Within DFT-PBEsol, AlB2-type niobium diboride is found to have a near-Fermi-level density of states (DOS, window half-width ≈ 0.2 eV) of 0.339 states/eV per atom, a Fermi velocity averaged over the Fermi surface of 8.239 10⁵ m/s, an unscreened plasma energy averaged over polarisation directions of 8.503 eV, an ωp (basal plane) of 8.349 eV, a bare c-axis plasma frequency ωp,c of 8.801 eV and a direction-averaged ρλ of 6.062 10⁻¹⁶ Ω m².
Within PET-OMAD, anharmonic (SCPH), static frequency at 300 K (on a structure that the potential relaxed and DFT didn't), scandium tantalate in No. 109 (temperature: 300) is found to have a static SCPH frequency of the lowest zone-center optical mode at room temperature using an MLIP of 92 cm⁻¹.
Within DFT (r2SCAN), AuCuIn2 in No. 164 is found to have a lowest zone-center optical phonon frequency (negative if imaginary) of 91.66 cm⁻¹.
CaLi2P2Sr in No. 164 was studied in DFT (r2SCAN), where its ΔEf equals -1.17 eV/atom.
Within r2SCAN+U, CrO6RuSr2 in No. 87 is found to have a largest atom-resolved magnetic moment of 2.25 μB, a μ0M of 0.00 T and a magnetic energy difference ΔE = E_other − EFM (lowest-energy other order) of -236 meV per magnetic atom.
B2 MgAg in Pm-3m (+0.75% biaxial strain in the (111) plane) was studied in DFT-PBE, where its near-Fermi-level density of states (DOS, window half-width ≈ 0.2 eV) equals 0.288 states/eV per atom and its Fermi velocity averaged over the Fermi surface equals 12.83 10⁵ m/s.
Within DFT-PBEsol, Al2GaInSb4 in No. 38 is found to have a lowest zone-center optical phonon frequency (negative if imaginary) of 30.89 cm⁻¹.
Measurements on TiO2 (I41/amd) find a static permittivity of 30 (anatase). Within DFT-PBEsol, anatase (titanium dioxide) is found to have a static εr of 48.6.
Within r2SCAN, silicon-doped AlSb with a dopant concentration of 10^18.7 cm⁻³, grown at 525 °C and anion share 0.4 (remark: in holes, at the solubility limit) is found to have a common logarithm of the doping limit per cubic centimetre of 18.32.
A sheet of Sb4Se5S was studied in DFT (LDA), where its conduction band minimum below the vacuum level equals 4.90 eV.
BaCaP2Zn in No. 36 was studied in DFT (r2SCAN), where its mean atomic volume equals 24.9 Å³/atom.
Within at 0 K, r2SCAN, CsNbO6W in No. 9 is found to have a maximum clamped Pockels coefficient r^S of 25.39 pm/V, a clamped (n³r)_max of 243.9 pm/V and a maximum ratio of clamped n³r to the dielectric constant in the field direction of 5.13 pm/V.
A two-dimensional crystal of AlGa2N3 in No. 42 (thickness of 2 layers) was studied in rVV10, where its cleavage energy equals 0.20 J m-2.
BaIn2O8W2 in No. 166 was studied in DFT (r2SCAN), where its electron density-of-states effective mass equals 4.32 m0, its lightest principal electron mass equals 0.94 m0, its energy separation to the next conduction band at the CBM equals 1.00 eV, its m*_DOS,h equals 1.17 m0, its effective hole mass mh* along the direction of smallest mass equals 0.47 m0 and its effective hole mass mh* along the direction of largest mass equals 18.8 m0.
Within TASK, Hf3Se8Sn2 in No. 166 is found to have a computed Eg^dir − Eg (TASK) of 0.21 eV.
Ir3Th in No. 221 was studied in DFT (r2SCAN), where its total magnetic moment per atom equals 0.00 μB per atom.